Calculated properties

With r2SCAN, we obtain for BaGeTeO6 (P312) an electron effective mass m_n* (density of states) of 0.51 m_0, an effective DOS N_c (T = 300 K) of 9.1e+18 cm⁻³, a splitting between the lowest and second-lowest conduction bands of 2.61 eV, a hole effective mass of 4.3 m_0, a hole DOS effective mass of 14 m_0 and a hole effective density of states (Nv) at room temperature of 1.4e+21 cm⁻³.
Calculations on Sc4Ir8GaAl2Sn (P4/mmm) with anisotropic Eliashberg theory in PBEsol yield an anisotropic Eliashberg T_c of 0.0 K.